Calculated properties

Ni2Ag2In5Bi (P3m1) by PBEsol+DMFT -> maximum dynamically screened moment of a d shell in the paramagnetic state 0.080 μ_B, largest instantaneous d-shell magnetic moment 0.961 μ_B, ratio of the quasiparticle effective mass to the band mass 1.140
Y4ScS7 (Cm) by r²SCAN -> modulus of rigidity 42.7 GPa, Young modulus 109 GPa, Poisson's ratio 0.28, theoretical density 3.92 g/cm^3, bulk modulus −V(∂P/∂V) 83.6 GPa, A^U 0.34
C32H28Ag2F2N2O4 (P-1) by r²SCAN+rVV10 -> m_e* 5.10 m0
K3Tl2CaO6 (C2/m) by r²SCAN -> m_e* 1.30 m0
ordered LaCuGe0.5Si0.5 (P-6m2) by r²SCAN -> E_form -0.70 eV atom⁻¹
YFe4Sb2 (P42/mnm) by r²SCAN -> Sb 5p PDOS per atom integrated over occupied states 3.9, band center ε_5p − E_F of occupied Sb states -4.00 eV
MgTi4(PO4)6 (R-3), at 600 K by r²SCAN -> median heat-carrier MFP 6.3 nm, median group velocity of heat-carrying phonons 3.5 km/s, median τ_ph (heat carriers) 1.3 ps
YAlSi (I41md) by r²SCAN -> imaginary dielectric function ε_2 (interband only) at 0.5 eV 72, imaginary dielectric function ε_2 (interband only) at 0.75 eV 52, imaginary dielectric function ε_2 (interband only) at 1 eV 41, imaginary dielectric function ε_2 (interband only) at 1.25 eV 30, imaginary dielectric function ε_2 (interband only) at 1.5 eV 25, imaginary dielectric function ε_2 (interband only) at 2 eV 23